First-principles data

compound & symmetry & functional & result \\
\hline
Co$_{2}$Pd$_{4}$Ni$_{5}$ & C2/m & DFT-r2SCAN & cell volume V (Z = 2) 271.1 Å³ \\
CsTiW$_{2}$O$_{8}$ & C2/m & r2SCAN+U & cell volume V 469.2 Å³; number of formula units Z 2; volume per atom 19.55 Å³ \\
HgTe & P3221 & DFT (LDA) & volume of the unit cell (Z = 3) 171.5 Å³ \\
WVO$_{4}$ & Pmn2$_{1}$ & DFT-PBE & volume of the conventional unit cell 129.8 Å³; number of atoms in the cell 12 \\
AuGaSTe & I212121 & DFT-HSE06 & unit-cell volume (Z = 4) 410.3 Å³; volume per atom 25.65 Å³ \\
Heusler TiFe2Sn & Fm-3m & DFT-HSE06 & volume of the conventional unit cell 211.8 Å³; number of formula units Z 4; volume per atom 13.23 Å³ \\
Pa2VO6 & C2/m & DFT-r2SCAN & unit cell volume (18 atoms) 222.8 Å³ \\
ordered Sn$_{0.1}$Ge$_{0.3}$Si$_{0.6}$ & I-4m2 & PET-MAD-S 1.6 (machine-learned potential) & conventional cell volume 444.1 Å³; number of atoms in the cell 20 \\
Bi$_{2}$O$_{3}$ & P4/nmm & HSE06+D3 & unit-cell volume 159.8 Å³; number of atoms in the cell 10 \\
CdPbO$_{3}$ & R-3 & DFT (LDA) & conventional cell volume (hexagonal axes) 409.1 Å³; number of atoms in the cell 30; volume per atom 13.64 Å³ \\
NbTi2MoC4 & Cmm2 & DFT-PBEsol & unit-cell volume (16 atoms) 171.3 Å³ \\
Nb & Fd-3m & rSCAN & unit cell volume 447.4 Å³; number of atoms in the cell 24 \\
TiRuIrPt & Pmmm & DFT-r2SCAN & volume of the unit cell (4 atoms) 57.43 Å³ \\
CdLuAlSe$_{3}$Te & P1 & MACE-MPA-0 (machine-learned potential) & unit cell volume 220.4 Å³; number of atoms in the cell 7; volume per atom 31.48 Å³ \\
Cu$_{2}$Al & Fm-3m & MACE-MPA-0 (machine-learned potential) & cell volume (Z = 4) 185.2 Å³ \\
Ca$_{12}$Cu$_{6}$Ga & Im-3 & DFT-r2SCAN & conventional cell volume (38 atoms) 1065 Å³; volume per atom 28.02 Å³ \\